1. ZnLaCa (space group I4mm): DFT (r2SCAN) cohesive energy per atom 2.68 eV per atom, density ρ 4.40 g/cm³
2. Zr<sub>2</sub>MgAg<sub>2</sub>F<sub>14</sub> (space group C2/m): r2SCAN shifted to the HSE06 gap refractive index at 589 nm at 32° to the c axis 1.49, refractive index n<sub>b</sub> at 589 nm 1.72, RI at 589 nm (vibration direction 31° from a) 2.07
3. ordered CdSe<sub>0.5</sub>S<sub>0.5</sub> (space group P-4m2), S-on-Cd antisite defect (SCd): hybrid DFT (HSE06) (+2/+1) thermodynamic transition level above the valence band edge 0.13 eV, (+2/+1) thermodynamic transition level below the conduction band edge 1.63 eV, (+1/0) thermodynamic transition level above the valence band edge 0.49 eV, (+1/0) thermodynamic transition level below the conduction band edge 1.27 eV, (0/-1) thermodynamic transition level above the valence band edge 1.57 eV, (0/-1) thermodynamic transition level below the conduction band edge 0.19 eV
4. a-ZrO<sub>2</sub> covered by CoMo: r2SCAN with HSE06 band edges (remark: a learned potential made the glass; doubtful) barrier height Φ<sub>Bp</sub> 3.785 eV
5. Co<sub>5</sub>Mn (space group P-62m): DFT (r2SCAN) net magnetization 2.16 T, spin polarization of the density of states at the Fermi level -60 %
6. Ga<sub>2</sub>CaN<sub>2</sub> (space group Pnnm): DFT (r2SCAN) modulus of elasticity in shear 83 GPa, Young's modulus E 202 GPa
7. Al<sub>2</sub>Ga<sub>5</sub>P<sub>4</sub>As<sub>3</sub> (space group R3m): PET-OMAD-S (machine-learned potential) wavenumber of the lowest-lying optical phonon at the Brillouin zone centre (negative if imaginary) 36.98 cm-1
8. Hg<sub>2</sub>GeF<sub>8</sub> (space group C2/m): hybrid DFT (HSE06) calculated bandgap 3.5 eV
9. ordered PbSnS<sub>0.5</sub>Te<sub>1.5</sub> (space group P4/mmm): PET-OMAD-S (machine-learned potential) single-crystal elastic constant C44 9.20 GPa, polycrystalline Poisson's ratio ν (Hill average) 0.293, speed of sound (longitudinal, polycrystalline) 3.167 km s⁻¹, transverse acoustic velocity v<sub>T</sub> in polycrystalline form 1.715 km s⁻¹, θ<sub>D</sub>^el 182.3 K
10. Hf<sub>2</sub>MgO<sub>5</sub> (space group Cmcm), Al dopant on a Hf site (AlHf): hybrid DFT (HSE06) (remark: further charges may be stable) (+1/-1) thermodynamic transition level above the valence band edge 1.68 eV, (+1/-1) thermodynamic transition level below the conduction band edge 4.77 eV
11. SnCdHgSe<sub>4</sub> (space group I-4): r2SCAN+rVV10 average Hg Bader charge 0.41 e, average Cd Bader charge 0.77 e, average Sn Bader charge 1.26 e, average Se Bader charge -0.61 e
12. CoMn<sub>2</sub>O<sub>6</sub>, free-standing 2D crystal: r2SCAN+rVV10 largest local spin magnetic moment μ<sub>spin</sub> 2.680 μ_B
13. ZnSrAsF (space group P4/nmm), p-type transport: r2SCAN + spin-orbit coupling (remark: The undoped crystal's own electrons and holes change the coefficient by 10 μV/K or more up to 10¹⁸ per cm³ at 900 K, and the second set's often at heavier doping and lower temperature too. Those values hang on the gap, and on giving electrons and holes the same relaxation time. r2SCAN usually makes a gap too narrow. HSE06 gives these bands a gap of 1.42 eV) (PF/τ)_max (300 K, abs(S) ≥ 100 μV/K) 17 ×10¹⁰ W/(m K² s)
14. Li<sub>2</sub>V<sub>2</sub>O<sub>11</sub>P<sub>2</sub> (space group P2<sub>1</sub>2<sub>1</sub>2): DFT (r2SCAN) distance to the convex hull 40 meV per atom, cohesive energy per atom 5.42 eV per atom, density ρ 2.68 g/cm³
15. PbSrBa<sub>2</sub>Se<sub>4</sub> (space group P2/m): r2SCAN shifted to the HSE06 gap + spin-orbit coupling calculated offset of the absorption onset above the band gap 0.03 eV, direct optical absorption onset E<sub>onset</sub> at 10 μm⁻¹ 2.97 eV, α at 589 nm (direct transitions only) 0.00 per μm, limiting efficiency of a 0.5-micrometre-thick solar cell based on the direct absorption spectrum 11.1 %
16. Ir<sub>5</sub>Mn<sub>3</sub> (space group Cmmm): DFT (r2SCAN) r2SCAN saturation magnetization μ_0M_s 0.22 T, self-consistent r2SCAN anisotropy field 46.1 T, self-consistent r2SCAN energy-product limit 10 kJ/m³, dimensionless magnetic hardness calculated self-consistently with r²SCAN 10.25
17. Fd-3m NdMg2(111) on C2/m As2Te3(100): r2SCAN+rVV10 minimum distance across the interface d<sub>min</sub> 2.50 Å, potential step due to the interface dipole -0.41 eV
18. Cu<sub>2</sub>Zr<sub>4</sub>C (space group Fd-3m): DFT (r2SCAN) average Zr Bader charge 1.22 e, average Cu Bader charge -1.35 e, average C Bader charge -2.20 e
19. HfTa2V3C3 (space group P3m1): PET-OMat-S (machine-learned potential) wavenumber of the lowest-lying optical phonon at the Brillouin zone centre (negative if imaginary) 44.73 cm-1
20. GaIn<sub>6</sub> (space group C2/m): DFT (r2SCAN) distance between the nearest indium and gallium atoms 2.83 Å, d<sub>NN</sub>(In–In) 3.03 Å
21. MgCs<sub>6</sub>S<sub>4</sub> (space group P6<sub>3</sub>mc): r2SCAN+rVV10 bulk modulus B<sub>0</sub> 21 GPa
22. Ni<sub>4</sub>Pd<sub>3</sub>Co (space group P4/mmm): DFT (PBEsol) volume per atom 12 Å3/atom
23. Pm-3m FeCo(110) on I23 Bi12SiO20(110): r2SCAN+rVV10 with HSE06 band edges (remark: this method failed a lab check: a barrier's change between two metals on one substrate) barrier height Φ<sub>Bp</sub> 1.91 eV
24. Al<sub>4</sub>CoRh<sub>2</sub> (space group R-3m): hybrid DFT (HSE06) ΔH<sub>f</sub> -0.8 eV per atom